Computed values

monoclinic CoGeAsO$_6$ (C2/c) by r2SCAN+U -> d ln μ/d ln V of the magnetic moment μ -0.05, bulk modulus (K) 199 GPa
monoclinic TlCuMnCl$_6$ (C2) by r2SCAN+U+rVV10 shifted to the HSE06 gap -> refractive index in the long-wavelength limit 2.24, high-frequency relative permittivity 5.03, 589 nm refractive index 1.94, long-wavelength Δn 0.394, Δn at 589 nm 0.553, direct absorption edge (α = 1 μm⁻¹) 1.36 eV
orthorhombic GdLu$_7$O$_{12}$ (I2$_1$2$_1$2$_1$) by DFT (r2SCAN) -> ratio of bulk modulus to shear modulus 2.22, v$_l$ 5.26 km s⁻¹, transverse sound velocity 2.79 km s⁻¹, mean acoustic wave velocity 3.12 km s⁻¹, Debye temp. 384 K, glass limit of κ$_{lat}$ 1.0 W m⁻¹ K⁻¹
Nb2C (Pnma) by DFT (r2SCAN) -> compression modulus 238 GPa
VInSn4 (P4/mcc) by DFT (r2SCAN) -> average Bader charge of V 0.58 e, average Bader charge of In 0.12 e, average Bader charge of Sn -0.18 e
triclinic MnP$_2$S$_8$ (P-1) by r2SCAN+rVV10 -> minimum P–S interatomic distance 2.02 Å, minimum Mn–S interatomic distance 2.33 Å
tetragonal ordered Mg$_{0.25}$Hg$_{0.75}$Se (I-42m), p-type transport by r2SCAN + spin-orbit coupling (remark: The undoped crystal's own electrons and holes change the coefficient by 10 μV/K or more up to 10¹⁹ per cm³ at 600 K and up to 10²⁰ at 900 K, and the second set's often at heavier doping and lower temperature too. Those values, of which some even have their sign reversed, hang on the gap, and on giving electrons and holes the same relaxation time. r2SCAN usually makes a gap too narrow. HSE06 gives these bands a gap of 0.69 eV) -> (S²σ/τ)_max at T = 300 K subject to abs(S) ≥ 100 μV/K 6.9 ×10¹⁰ W/(m K² s)
rock-salt PbTe (Fm-3m), Te on Pb's site by r2SCAN+rVV10 with HSE06 band edges (remark: further charges may be stable) -> zero-phonon line for hole capture in charge state 0 0.60 eV, relaxation energy for hole capture in charge state 0 0.44 eV, mean energy of the phonons coupled to hole capture by a centre of charge 0 6 meV, lower limit of the Huang-Rhys parameter for hole capture at q = 0 76.1, ΔE$_b$ (classical, nonradiative hole capture, q = 0) 0.02 eV